Calculated properties

Sr2SeS (space group R-3m)
functional: r²SCAN+rVV10
centroid of the Sr-projected phonon DOS: 120 cm^-1
centroid of the Se-projected phonon DOS: 127 cm^-1
centroid of the S-projected phonon DOS: 197 cm^-1

ZnBeSi₂N₄ (space group I4̄, tetragonal), P dopant on a Si site, 2b lattice site, (x, y, z) = (0, 0, 0.5), growth limit where this defect forms most easily
functional: r²SCAN with HSE06 band edges
formation energy at the VBM for charge state +1: -2.42 eV
formation energy at the VBM for charge state 0: 2.29 eV

CrMoO₄Cl (space group C2/m, monoclinic)
functional: r²SCAN+U
hole eff. mass (a direction): 7.4 m0
hole effective mass along the b axis: 7.5 m0

Sr₂CuAg (space group Amm2, orthorhombic)
functional: r2SCAN
Sr 4d PDOS at EF (states/eV/Sr atom): 0.69
Cu 3d PDOS at EF (states/eV/Cu atom): 0.055
Ag 4d PDOS at EF (states/eV/Ag atom): 0.032

C₁₈H₁₈N₈Pd (space group P1̄, triclinic)
functional: r²SCAN+rVV10 shifted to the HSE06 gap
long-wavelength index of refraction: 1.90
electronic part of the relative permittivity (εel): 3.61
refractive index at 589 nm: 1.98
long-wavelength refractive-index anisotropy: 0.552
Δn(589 nm): 0.662
Abbe's number: 13

HgZn4Te5 (space group P3m1)
functional: PBEsol
CBM effective mass: 0.05 m0

Ba₆AgZn₂ (space group Immm, orthorhombic)
functional: r2SCAN
N(EF): 0.69 per eV per atom

Pb₂ZnS₃ (space group Immm, orthorhombic)
functional: PBEsol
mean atomic volume: 22 Å^3/atom